First-principles data

CsRbGeBr4 in I4mm, -1% biaxial strain in the (110) plane
functional: HSEsol
theoretical smallest direct gap: 1.635 eV

GaLa3O6 in Cmc2_1
functional: DD-RSH-CAM with spin-orbit coupling
theoretical band gap: 6.7 eV

CrSI in Pmmn
functional: r2SCAN+rVV10
barrier to sliding: 4.67 meV/Å²

Mn3O14RuSr6 in Amm2
functional: r2SCAN+U
states at the Fermi level: 0.081 per eV per atom

HgSeSnTe in Amm2
functional: LDA (VWN)
remark: doubtful
mean Fermi velocity: 9.451 10⁵ m/s

CaP2SrZn in Cmc2_1
functional: r2SCAN + SOC
remark: The undoped crystal's own electrons and holes change the coefficient by 10 μV/K or more up to 10¹⁸ per cm³ at 600 K and up to 10¹⁹ at 900 K, and the second set's often at heavier doping and lower temperature too. Those values hang on the gap, and on giving electrons and holes the same relaxation time. r2SCAN usually makes a gap too narrow. HSE06 gives these bands a gap of 0.99 eV
undoped Seebeck coefficient (300 K): 134 μV/K
undoped Seebeck coefficient (600 K): 39 μV/K

AgSSe3Sn2 in R-3m
functional: r2SCAN+rVV10
unscreened plasma energy of free electrons: 3.05 eV
least unscreened plasma energy over polarisations: 2.97 eV
lowest plasmon: 0.96 eV
width of clear window above plasmon: 0.46 eV
sunlight absorbed by an opaque piece: 69 %
daylight through a 10 nm film: 59 %

Pd3Zn in R-3m
functional: DFT-r2SCAN
density of states within about 0.4 eV of the Fermi level: 0.828 states/eV per atom

LaSSe in P2_1/c
functional: DFT-r2SCAN
mean electron mass: 0.43 m_e

AgHgO8S2 in C2/m
functional: r2SCAN shifted to the HSE06 gap
refractive index at 589 nm (at 35° from b): 1.86
refractive index at 589 nm (at 42° from a): 1.72
refractive index at 589 nm (at 28° from c): 2.42

AlLaO6U in P-31c
functional: DFT-r2SCAN
hole mass (in the ab plane): 2.5 m_e
hole mass (along c): 1.9 m_e

AuGaPd2Sc4 in R-3m
functional: DFT-r2SCAN
remark: metallic, and in good metals electrons carry most of the heat
bulk over shear modulus: 2.89
longitudinal sound speed: 4.66 km/s
transverse sound speed: 2.26 km/s
mean sound speed: 2.54 km/s
Debye temperature: 286 K
minimum lattice thermal conductivity: 0.73 W/(m K)